{"formula": "hexagonal DyAl3C3", "sg": "No. 194", "xc": "r²SCAN", "cell volume V (14 atoms) [Å³]": 174.9}
{"formula": "rhombohedral TiCr2Co9", "sg": "No. 160", "xc": "r²SCAN", "unit-cell volume (hexagonal axes) [Å³]": 402.5, "number of atoms in the cell": 36, "volume per atom [Å³]": 11.18}
{"formula": "triclinic Ag4In4Te3Se5", "sg": "No. 1", "xc": "HSE", "unit-cell volume [Å³]": 487.0, "number of formula units Z": 1}
{"formula": "Ge3SiO8", "sg": "Pmmm", "xc": "GGA-PBE", "volume of the unit cell (12 atoms) [Å³]": 111.8}